crystal & symmetry & case & theory & remark & result \\
\hline
Ca2LaRhO6 & P2_1/c & - & DFT (r2SCAN) & - & magnitude of C_Q(La) 74.1 MHz; position of the highest-frequency peak in the lanthanum NQR spectrum 15.3 MHz; electric field gradient V_zz at Rh 14.6 ×10²¹ V/m²; EFG asymmetry parameter η at the Rh site 0.13 \\
As2SSe2 & R-3m & - & rVV10 & - & formation enthalpy -0.15 eV/atom \\
PbCuF4 & I4/mcm & - & DFT (r2SCAN) & - & electron effective mass m* 5.00 m0 \\
inverse spinel MgGa2O4 & P4_122 & T = 300 K & DFT (r2SCAN) & - & phonon frequency at which cumulative κ_lat reaches 50% of the total 76 cm-1; phonon frequency at which cumulative κ_lat reaches 90% of the total 135 cm-1 \\
C23H14N2 & P2_1 & - & r2SCAN+rVV10 & - & mean Bader atomic volume of carbon 10.4 Å3; mean Bader atomic volume of hydrogen 6.7 Å3; mean Bader atomic volume of nitrogen 13.0 Å3 \\
CoSnAs & P2_1/c & - & DFT (r2SCAN) & - & avg. Bader charge (Co) -0.21 e; avg. Bader charge (Sn) 0.51 e; avg. Bader charge (As) -0.29 e \\
NaCuZrS3 & Cmcm & Cu-on-Zr antisite & r2SCAN with HSE06 band edges & - & (2-/3-) CTL above the VBM 0.81 eV; (2-/3-) CTL below the CBM 0.59 eV \\
AgFeF5 & C2/c & - & r2SCAN+U & - & site magnetic moment (max.) 4.01 μB; magnetic polarization J 0.00 T; energy by which FM order is favored over the best competing order -133 meV per magnetic atom \\
ordered Hf0.5Zr0.5O2 & Pc & - & hybrid DFT (HSE06) & - & computed band gap E_g 5.70 eV \\
AgCuV2O6 & C2/c & - & DFT (r2SCAN) & - & E_hull 23 meV/atom; crystal binding energy relative to isolated atoms 5.20 eV/atom; density 4.50 g/cm3 \\
YAu3 & Pmmn & (100) surface, ending in YAu3 over YAu3 & DFT (r2SCAN) & - & surface energy γ 1.02 J/m² \\
SrPtGe3 & I4mm & -4.5% biaxial strain parallel to (001), zero out-of-plane strain & rSCAN & - & DOS near E_F (about ±0.2 eV) 0.269 states/eV per atom \\
Ir2Co5 & R-3m & - & PET-OMat-S (machine-learned potential) & - & bulk elastic modulus 215 GPa \\
InSn2Sb3 & I4/mmm & - & r2SCAN+rVV10 & - & plasma frequency 7.34 eV; Fermi-surface rms average of v_F 10.7 ×10⁵ m/s; ρ_0λ product 10.8 ×10⁻¹⁶ Ω m²; minimum plasma frequency 7.19 eV; ω_p,max 7.41 eV; ρλ product along the best axis 10.3 ×10⁻¹⁶ Ω m² \\
BaRuSn3 & I4mm & - & DFT (r2SCAN) & - & Fermi-level DOS projected onto Ba 5d orbitals (per eV per Ba atom) 0.68; Fermi-level DOS projected onto Ru 4d orbitals (per eV per Ru atom) 1.21; Fermi-level DOS projected onto Sn 5s orbitals (per eV per Sn atom) 0.080; Fermi-level DOS projected onto Sn 5p orbitals (per eV per Sn atom) 0.53 \\
largely disordered Zr3Ca/ZrO2 interface & - & - & DFT (r2SCAN) & a learned potential made the glass; this method failed its lab check & effective metal work function 3.648 eV \\
Ba3Hf2MnO9 & P-3m1 & - & DD-r2SCANH & - & magnetic moment per atom 0.20 μB/atom \\
VMo2 & Cmcm & - & DFT (r2SCAN) & - & real part ε_1 of the complex permittivity for 633 nm light -1.2; ε_2 at 633 nm 29 \\
LaPd6Si6 & Ibam & - & DFT (r2SCAN) & - & interband part of Im ε(ω) at a photon energy of 3 eV 15; interband part of Im ε(ω) at a photon energy of 5 eV 8.8 \\
NiPd2Sn4 & C2/m & - & DFT (r2SCAN) & - & DOS at the Fermi level (SOC included) 0.40 per eV per atom \\
Ca2SnO4 & Pbam & 12 GPa & DFT (r2SCAN) & - & minimum optical phonon frequency ω_min at the Γ point (imaginary modes negative) 113.8 cm-1; direction-averaged optical dielectric constant 3.662; static refractive index n(0) averaged over directions 1.913 \\
PdTe2Se4 & Cmmm & - & r2SCAN+rVV10 & - & elastic tensor component C44 4.5 GPa; elastic tensor component C55 28.6 GPa; elastic tensor component C66 7.4 GPa \\
B2 TaMo & - & - & DFT (r2SCAN) & - & formation enthalpy -0.20 eV/atom \\
HfInGa2 & P4/mmm & - & DFT (r2SCAN) & - & cell volume per atom 20.4 Å³ per atom \\